First-principles data

According to DFT (r2SCAN), Rh3Ge2 (P-3m1, No. 164) has a G of 69.9 GPa, a Young's modulus of 187 GPa, a Poisson's coefficient ν of 0.34, a density of 10.1 g/cm³, a bulk modulus under hydrostatic loading of 191 GPa and a universal anisotropy factor AU of 0.42. At the Boltzmann equation in r2SCAN level, BaZnOSe (Cmcm, No. 63) (temperature: 300) shows an avg. lattice thermal conductivity (LTC) at 300 K with the r2SCAN meta-GGA of 2.2 W/(m·K), a smallest eigenvalue of the κL tensor at 300 K (r2SCAN-BTE) of 1.50 W/(m·K), a κL,max/κL,min at 300 K (r2SCAN, BTE) of 1.99, an average phonon broadening relative to mode frequency at 300 K from the BTE with the r2SCAN functional of 4.51 % and a fraction of the phonon thermal conductivity carried by interband tunneling at 300 K (r2SCAN BTE) of 10.12 %. According to DFT (r2SCAN), La2ZrN2S2 (I4/mmm, No. 139) (remark: has imaginary modes; without LO-TO splitting) has a highest phonon wavenumber at q = 0 (without LO–TO splitting) of 551 1/cm. At the DFT (r2SCAN) level, WRe2C (P63/mmc) shows a bulk modulus K of 375 GPa. According to DFT (r2SCAN), C14 TaCo2 (P63/mmc) (+1% biaxial strain in the (0001) plane, other dimensions held) has a N(E) within ~0.4 eV of EF of 1.368 states/eV per atom, an E_strained − E_unstrained of 4.751 meV per atom and a mean biaxial stress (tension positive) of 6.112 GPa. According to DFT (r2SCAN), wurtzite-stannite Cu2MnSiS4 (evaluated at temperature T = 300 K) has a cutoff frequency for 50% of the phonon heat transport in 100 nm grains of 49 1/cm and a cutoff frequency for 90% of the phonon heat transport in 100 nm grains of 86 1/cm. At the DFT-PBEsol level, neutral antisite Sb on the In sublattice in InAlPSb (P3m1, No. 156) (36-atom cell, μi = μi(pure element)) shows a defect formation enthalpy ΔHf of 1.18 eV. According to DFT (r2SCAN), Ag2MgSnS4 (I-4) has an electron DOS effective mass of 0.21 m_0, an effective density of states at the conduction band edge at 300 K of 2.5e+18 per cm³, an energy separation between the two lowest conduction bands of 1.74 eV, an effective hole mass of 1.2 m_0, a density-of-states mass md* for holes of 1.4 m_0 and a NV (300 K) of 4e+19 per cm³.